Task: estimate the r²SCAN result for ScAg₂Ga (space group P6₃/mmc).
Answer: cell volume V (Z = 2) 148.3 Å³

Task: estimate the r²SCAN+rVV10 result for AgTi₃S₆ (space group R3̄).
Answer: volume of the unit cell (hexagonal axes, 30 atoms) 574.2 Å³

Q: What does GGA-PBE give for B₃Al₃As₃Bi₂Sb (space group Cm)?
A: The unit-cell volume is 529.6 Å³, the number of atoms in the cell is 24 and the volume per atom is 22.07 Å³.

Q: What does r²SCAN+rVV10 give for LaTiI₆ (space group R3)?
A: The cell volume V (hexagonal axes) is 986.9 Å³, the number of formula units Z is 3 and the volume per atom is 41.12 Å³.